r2SCAN predicts that Li2NpS3 (No. 65) has an enthalpy of formation of -1.7 eV per atom.

r²SCAN+rVV10 predicts that NiZr2S4 (No. 12) (no spin) has an enthalpy of formation of -1.6 eV per atom.

r²SCAN+rVV10 predicts that Cs6PtS2 (No. 189) has an enthalpy of formation of -0.9 eV per atom.

r2SCAN predicts that Li4SiBr8 (No. 111) has an enthalpy of formation of -1.4 eV per atom.

PBE gives DyAu4In (No. 216) an enthalpy of formation of -0.4 eV per atom.

r2SCAN gives LiScZrO4 (No. 62) an enthalpy of formation of -3.4 eV per atom.

r2SCAN gives K2Hf3ZrO9 (No. 12) an enthalpy of formation of -3.3 eV per atom.

PBEsol predicts that LuScPd2 (Fm-3m) has an enthalpy of formation of -0.9 eV per atom.

r2SCAN gives CuAsSe3 (No. 162) an enthalpy of formation of 0.0 eV per atom.

PBE predicts that Li2FeSiO4 (lithium iron silicate) (No. 31) has an enthalpy of formation of -2.1 eV per atom.

r2SCAN gives MnAs2 (No. 12) an enthalpy of formation of -0.1 eV per atom.

r²SCAN+rVV10 predicts that TlLuTe2 (No. 166) has an enthalpy of formation of -1.2 eV per atom.